DFT results

According to r2SCAN, double perovskite NaLa₂RuO₆ has a volume of the conventional unit cell (20 atoms) of 266.4 Å³ and a volume per atom of 13.32 Å³. According to r2SCAN, YScPt4Al2 in P-6m2 has a volume of the conventional unit cell (8 atoms) of 142.5 Å³. According to r2SCAN, ScHf₄N₄ in C2/m has a volume of the conventional unit cell (Z = 2) of 230.0 Å³. According to PBE, Mo₄GaCP₂ in P3̄m1 has a volume of the conventional unit cell of 113.4 Å³ and a number of atoms in the cell of 8.